Computed values

Task: estimate the optPBE-vdW result for Ta3Pd intermetallic (space group Pm-3n, #223).
Answer: Hill-averaged Poisson ratio 0.319, speed of sound (longitudinal, polycrystalline) 4.546 km s⁻¹, shear sound speed (polycrystalline) 2.342 km s⁻¹ and θ_D from elastic constants 300.1 K

Task: estimate the PBEsol result for IrNiIn4 (space group P4/mmm).
Answer: E_form -0.14 eV/atom

Task: estimate the optB88-vdW result for the calcium zinc nitride CaZn2N2 (space group P-3m1, #164).
Answer: E_form -0.57 eV/atom

Task: estimate the PBEsol result for ScInS2 (space group R3m) (remark: without LO-TO splitting).
Answer: top zone-centre optical mode 314 cm^-1